Simulation summary

At the r²SCAN level, B2 Mo1 Ni1 W1 (space group Imm2) shows a C44 of 207 GPa, a C55 of 262 GPa and a C66 of 207 GPa.
According to MACE-MPA-0 (machine-learned potential), In1 Zr2 (space group C2/m) has a lowest q = 0 optical phonon frequency ν_opt (minus sign if imaginary) of 79.84 1/cm.
At the r2SCAN+rVV10 level, Bi3 Pt3 Sr1 (space group P63/m) shows a Bader volume averaged over Sr sites of 18.0 Å^3, a Bader volume averaged over Pt sites of 24.8 Å^3 and a Bader volume averaged over Bi sites of 28.2 Å^3.
According to r²SCAN, Ag2 H1 Na3 O14 P4 (space group P-1) has an energy separation to the next valence band of the same spin of 0.00 eV.
According to r²SCAN, Y5Zn2Se2 (space group Cmce) has a per-atom electron population of the occupied Y(4d) states of 2.3, a centre of gravity of the occupied Y 4d states with respect to the Fermi energy of -1.99 eV, a per-atom electron population of the occupied Zn(3d) states of 9.9, a centre of gravity of the occupied Zn 3d states with respect to the Fermi energy of -7.02 eV, a per-atom electron population of the occupied Se(4p) states of 4.6 and a centre of gravity of the occupied Se 4p states with respect to the Fermi energy of -4.82 eV.
At the r²SCAN level, Pd2 Ta1 Zn1 (space group P4/mmm) shows a calculated band gap including spin-orbit coupling of 0.00 eV.
At the r2SCAN+rVV10 level, C2/m AlNbO4(110) on I-42m Cu2ZnGeS4(110) shows an ideal work of separation of 0.88 J/m2, a shortest distance across the interface of 1.94 Å and an interfacial dipole of -0.08 eV.
At the r2SCAN+rVV10 with HSE06 band edges level, 1L-PtTeS/1L-Mo0.5W0.5Se2 (remark: unreliable, as it has next to no gap) shows a CBO (PtTeS − Mo0.5W0.5Se2) of -1.43 eV.
According to r²SCAN, Ca1 O6 Ru1 Sn1 (space group P-31c) (at 600 K) (remark: metallic, and in good metals electrons carry most of the heat; the lattice part leaves out scattering by electrons, so may be too high) has a κL ∥ a (within one 100 nm grain) of 2.3 W m⁻¹ K⁻¹, an intragrain lattice thermal conductivity along b for a grain size of 100 nm of 2.3 W m⁻¹ K⁻¹ and a phonon thermal conductivity in the c direction inside one 100 nm grain of 1.3 W m⁻¹ K⁻¹.
According to r²SCAN, Sr2CaZn (space group P4/mmm) (remark: metallic, and in good metals electrons carry most of the heat) has a bulk/shear modulus ratio of 1.50, a longitudinal sound velocity vL of 3.46 km/s, a shear wave velocity of 2.05 km/s, an average elastic wave velocity vm of 2.27 km/s, a Debye temperature θD of 200 K and a glass limit of κ_lat of 0.37 W m⁻¹ K⁻¹.
According to SevenNet-l3i5 (machine-learned potential), Ag1 Al1 Ga1 Hg1 O4 (space group P3m1) (1 + 1 superlattice) has a formation energy per atom of -1.5 eV per atom.
At the GGA-PBEsol level, a Co4 Fe1 Ni1(11-20) slab (space group P3m1) (3.7 Å film) (remark: doubtful) shows a spin polarisation in the vicinity of the Fermi level of -72.19 %.
At the r²SCAN level, Bi1 In1 S2 (space group C2/m) shows a near-Fermi-level density of states (DOS, window half-width ≈ 0.2 eV) of 0.139 states/eV per atom.
At the r2SCAN+U shifted to the HSE06 gap level, MnAmTeO6 (space group C2/c) shows a refractive index at 589 nm for light polarized at 23° to a of 2.22, a n (λ = 589 nm, E at 24° to c) of 2.37 and a refractive index along the b axis at 589 nm of 2.42.
According to r2SCAN+rVV10, UPCl10 (space group P-1) has a saturation magnetic polarisation Js of 0.035 T.
According to r2SCAN+SOC, C20H12FeN8Pt (space group P-1) has an intrinsic σ/τ at 900 K of 0.00036 ×10¹⁸ per Ω m s.
At the r²SCAN level, F5 K2 Pd1 Rb1 (space group P4/mbm) shows a ΔE_hull of 0.0 meV/atom, a cohesive energy per atom of 3.72 eV per atom and a mass per unit volume of 3.81 g/cm³.
According to r²SCAN, Al2 Au1 Cu1 S4 (space group I-42m) has an electron effective mass for density of states calculations of 0.23 m_e, a conduction-band effective DOS at 300 K of 2.7e+18 cm⁻³, an energy offset of the second conduction band from the first of 1.26 eV, a hole effective mass of 1.2 m_e, a hole DOS mass mdh of 2.0 m_e and a valence-band effective DOS at 300 K of 6.8e+19 cm⁻³.
According to r²SCAN, Pd3Te2 (space group P21/m) has a density of states at the Fermi energy including spin-orbit interaction of 0.53 per eV per atom.
According to HSE06+BSE, O4 Sc2 Sr1 (space group C2/m) has an Eb (lowest direct exciton) of 1.016 eV, an E_opt (first bright exciton) of 4.338 eV and a refractive index at 589 nm including excitonic effects of 2.010.
At the r²SCAN level, the interchange of one Bi atom and one Mg atom in half-Heusler MgNiBi (charge: 0) shows an energy cost of swapping two nearby atoms of 1.85 eV.
According to r²SCAN, Fe1 Mn1 Nb1 Ti1 (space group P4mm) has a Ti 3d contribution to N(EF) in states per eV per Ti atom of 0.20, a Nb 4d contribution to N(EF) in states per eV per Nb atom of 0.21, a Mn 3d contribution to N(EF) in states per eV per Mn atom of 0.23 and a Fe 3d contribution to N(EF) in states per eV per Fe atom of 0.34.
At the BEEF-vdW level, Fe1 Ni4 Pd2 Pt1 (space group Pm) shows a calculated band gap Eg of 0.0 eV.
At the r²SCAN level, Au1 Nb1 (space group P4/mmm) shows a mass per unit volume of 13.82 g/cm³, a mean nearest-neighbour distance of 2.897 Å, a lattice constant a of 2.897 Å, a cell parameter along the c axis of 4.149 Å and a mean distance d_avg of the 12 nearest atoms from the Au site of 2.909 Å.